r2SCAN run on Zr2TaC3 (Pnma) finished: electron occupation of the 4d subshell per zirconium atom = 2.8, electron occupation of the 5d subshell per tantalum atom = 3.6, electron occupation of the 2p subshell per carbon atom = 3.3, centre of gravity of the occupied C 2p states with respect to the Fermi energy = -3.61 eV
r2SCAN run on Ag2SiO3 (P2_12_12_1) finished: maximum longitudinal piezoelectric stress coefficient = 0.15 C/m², longitudinal d_max = 3.3 pC/N, maximum piezoelectric strain constant in shear = 17.6 pC/N, magnitude of the hydrostatic piezoelectric strain constant = 0.0 pC/N, maximum longitudinal piezoelectric voltage coefficient g33* = 40.9 mV m/N, highest electromechanical coupling constant K² (thickness mode) = 0.2 %
r2SCAN run on SrGaF6 (R-3m) finished: average Bader volume of Sr = 16.2 Å3, average Bader volume of Ga = 6.4 Å3, average Bader volume of F = 13.1 Å3
r2SCAN + SOC run on MnPt5Bi (P4/mmm) finished: local orbital moment on Bi for spin quantisation along the c axis = -0.002 μB, Bi orbital moment for magnetization along the a axis = -0.002 μB
r2SCAN run on YW4C4 (I4/m), (110) facet finished: work function = 2.45 eV
HSE06 run on HfNbCS (P-6m2) finished: calculated Eg = 0.00 eV
r2SCAN+rVV10 run on La6As3PS2 (C2/m) finished: C11 = 172 GPa, C12 = 28.4 GPa, C13 = 31.8 GPa, C22 = 136 GPa, C23 = 69.9 GPa, C33 = 130 GPa
r2SCAN+rVV10 run on C14H18O3 (P1) finished: bandgap pressure coefficient αP = -95.3 meV/GPa, calculated slope of Eg versus the natural logarithm of volume = 0.98 eV, calculated derivative of the smallest direct gap with respect to ln V = 1.05 eV, K = 10.3 GPa
PET-OMat-S (machine-learned potential) run on CrC (Fm-3m), (110) plane strained biaxially by +1.6%, remaining dimensions unchanged finished: E_strain = 9.004 meV atom⁻¹, average in-plane stress (tensile positive) = 9.872 GPa
r2SCAN with HSE06 band edges run on Ag2CO3 (P2_1/m), S_O, position 2e, fractional coordinates 0.97, 0.25, 0.96, with the crystal's decomposition phases as atomic reservoirs finished: defect formation energy with EF halfway between the VBM and CBM = 3.99 eV
r2SCAN run on InSnSb (P3m1) finished: EPC constant λ = 0.65, partial λ of the lowest three phonon branches relative to λ_tot = 47 %, SC transition temperature (Tc) = 1.8 K, anisotropic Tc = 1.8 K, Tc^McMillan = 2.0 K, Allen-Dynes superconducting critical temperature = 2.0 K [experiment: InSnSb (A5, I41/amd): superconducting temperature 2.5 K]
r2SCAN+rVV10 run on Sn4SiS6 (Cc) finished: ρ = 3.94 g/cc, energy relative to competing phases = 110 meV atom⁻¹, energy of cohesion = 3.85 eV/atom
HSE06+BSE run on Rb2CaSe2O8 (R-3m) finished: ground-state direct-exciton binding energy = 1.774 eV, refractive index at 589 nm including excitonic effects = 1.744
r2SCAN+rVV10 run on KNH2 (P2_1/m) finished: principal component of the electric field gradient at the potassium site = 0.17 ×10²¹ V/m², ηQ(K) = 0.99, magnitude of e²qQ/h at the K site = 0.248 MHz, highest zero-field quadrupole resonance frequency of the K nuclei = 0.143 MHz, principal component of the electric field gradient at the nitrogen site = -7.73 ×10²¹ V/m², ηQ(N) = 0.76
r2SCAN+rVV10 with HSE06 band edges run on BaO2(001) [I4/mmm]/SrSnO3(010) [Pnma] finished: valence band step from SrSnO3 to BaO2 = 1.09 eV, conduction band step from SrSnO3 to BaO2 = 1.38 eV
r2SCAN run on Na2BaTa2O7 (I4/mmm) finished: distance to the convex hull = 27 meV atom⁻¹, energy of cohesion = 6.27 eV/atom, ρ = 6.66 g/cc, formation enthalpy with spin-orbit coupling = -2.935 eV/atom
r2SCAN+rVV10 shifted to the HSE06 gap run on C10H17NO3S (P-1) finished: index of refraction at 23° to the b-axis for a wavelength of 589 nm = 1.58, principal refractive index at 589 nm (31° from a) = 1.76, refractive index at 589 nm at 19° to the c axis = 1.80
r2SCAN run on Cu2TiS4 (Imma) finished: interband imaginary permittivity ε″ at 3 eV = 5.8, interband imaginary permittivity ε″ at 5 eV = 4.8
PBEsol run on ordered Sn0.5Ge0.5O2 (I-4m2) finished: lowest optical phonon frequency at Γ (imaginary shown as negative) = 142.5 cm^-1
PBEsol run on Li4B3C5 (Pmm2) finished: bulk modulus B0 = 169 GPa
r2SCAN run on Cu2Al3 (P-3m1), using the Ru2Al3 cell parameters finished: N(E) within ~0.2 eV of EF = 0.248 states/eV per atom
r2SCAN run on La2TaIr3 (R-3m) finished: interband imaginary permittivity ε″ at 3 eV = 16, interband imaginary permittivity ε″ at 5 eV = 12
r2SCAN+U+rVV10 run on CsLaNiBr6 (P312) finished: distance to the convex hull = 111 meV atom⁻¹, ρ = 3.83 g/cc
r2SCAN run on Mg2Ga5 (I4/mmm) finished: reflectance (λ = 450 nm) = 72 %, reflectance (λ = 550 nm) = 71 %, reflectance (λ = 633 nm) = 66 %, reflectance (λ = 650 nm) = 65 %
HSE06 run on C12H12AgCuN3O7 (P-1) finished: maximum absolute local magnetic moment on Cu (atomic-sphere integration) = 0.75 μB
r2SCAN run on Nb6RuAl (Pm-3) finished: rigidity modulus = 84.9 GPa, modulus of elasticity in tension = 222 GPa, Poisson ratio = 0.31, ρ = 8.30 g/cc, K = 194 GPa, universal anisotropy index A^U = 0.50
r2SCAN with HSE06 band edges run on SrTiO3 (R-3c), V_O (remark: further charges may be stable; By its imaginary polar vibration the perfect crystal would distort at 0 K, and these numbers are for the undistorted form) finished: trap level Et − Ev (2+/+) = 3.40 eV, trap depth Ec − Et (2+/+) = 0.00 eV, trap level Et − Ev (+/0) = 3.40 eV, trap depth Ec − Et (+/0) = 0.00 eV
HSE06 run on BaTeS3 (Pnma) finished: calculated Eg = 2.71 eV
r2SCAN run on Mo2Zn9Ga3 (P-3m1), (10-10) facet finished: work function = 4.24 eV
BEEF-vdW run on Nb3MoRu2 (Cmmm) finished: calculated Eg = 0.00 eV
r2SCAN run on YNi5Si2 (Immm) finished: ρλ product along the least favorable axis = 21.3 ×10⁻¹⁶ Ω m²
MACE-MPA-0+D3(BJ) (machine-learned potential) run on In5SnBiSb2Te (P1) finished: mean atomic volume = 35.7 Å³/atom